formula; space group; functional; result
monoclinic SnNbF7; P2_1/m; hybrid DFT (HSE06); calculated band gap energy Eg of the free-standing monolayer 4.87 eV
monoclinic SrAl2Br8; P2/c; hybrid DFT (HSE06); calculated band gap energy Eg of the free-standing monolayer 5.58 eV
monoclinic BiCuO2; P2_1/m; hybrid DFT (HSE06); calculated band gap energy Eg of the free-standing monolayer 2.64 eV
monoclinic IrF4; P2_1/c; hybrid DFT (HSE06); calculated band gap energy Eg of the free-standing monolayer 2.02 eV
triclinic C8H7CdFO6; P-1; r²SCAN+rVV10; "calculated band gap energy Eg of the free-standing monolayer 3.98 eV; calculated minimum direct band gap of the monolayer 4.01 eV"
monoclinic ThIBr3; C2/m; r²SCAN+rVV10; "calculated band gap energy Eg of the free-standing monolayer 3.33 eV; calculated minimum direct band gap of the monolayer 3.48 eV; calculated SOC-included band gap Eg of the monolayer 3.18 eV"
CeBiNSe2; P4/nmm; hybrid DFT (HSE06); calculated band gap energy Eg of the free-standing monolayer 1.19 eV
monoclinic Fe2VS3; P2_1/m; hybrid DFT (HSE06); calculated band gap energy Eg of the free-standing monolayer 0.97 eV
orthorhombic ZnC4N6; Pnma; hybrid DFT (HSE06); calculated band gap energy Eg of the free-standing monolayer 6.27 eV
monoclinic Sn2GeF8; C2/m; hybrid DFT (HSE06); calculated band gap energy Eg of the free-standing monolayer 5.23 eV
orthorhombic BSe; Fmm2; r²SCAN+rVV10; "calculated band gap energy Eg of the free-standing monolayer 2.96 eV; calculated minimum direct band gap of the monolayer 3.59 eV"
monoclinic KHgCoCl6; C2; r²SCAN+U+rVV10; "calculated band gap energy Eg of the free-standing monolayer 1.53 eV; calculated minimum direct band gap of the monolayer 1.54 eV; calculated SOC-included band gap Eg of the monolayer 1.48 eV"
triclinic ScPSe2S2; P-1; hybrid DFT (HSE06); calculated band gap energy Eg of the free-standing monolayer 2.59 eV